Calculated properties

compound	symmetry	functional	result
Mn2SiO5	C2/c	r²SCAN	unit-cell volume (Z = 4) 354.6 Å³; volume per atom 11.08 Å³
Hf<sub>2</sub>FeCu	Fm-3m	HSE	unit-cell volume (16 atoms) 268.2 Å³
GdTeI	Pmmn	r2SCAN+rVV10	unit-cell volume (Z = 2) 233.3 Å³
Ba<sub>2</sub>ZrPbO<sub>6</sub>	P4/mmm	MACE-MPA-0 (machine-learned potential)	unit-cell volume 159.3 Å³; number of atoms in the cell 10
NaCu2W2Cl9	P-6	r²SCAN	unit-cell volume (14 atoms) 326.3 Å³
BaHfN<sub>2</sub>	P4/nmm	optB88-vdW	unit-cell volume 145.2 Å³; number of atoms in the cell 8
FeB-type YNi	Pnma	r²SCAN	unit-cell volume 160.8 Å³; number of formula units Z 4
spinel ZnGa<sub>2</sub>O<sub>4</sub>	Fd-3m	PBEsol+D3	unit-cell volume (56 atoms) 580.6 Å³
Sc<sub>3</sub>YAl<sub>8</sub>	P3m1	GGA-PBEsol	unit-cell volume (Z = 1) 219.6 Å³
HfMoWC2	R3m	r²SCAN	unit-cell volume (hexagonal axes) 189.6 Å³; number of atoms in the cell 15; volume per atom 12.64 Å³
Ni4AuZn5	P4/mmm	r²SCAN	unit-cell volume 124.2 Å³; number of atoms in the cell 10
Zr<sub>3</sub>V<sub>4</sub>Fe<sub>2</sub>	P-1	r²SCAN	unit-cell volume 288.2 Å³; number of formula units Z 2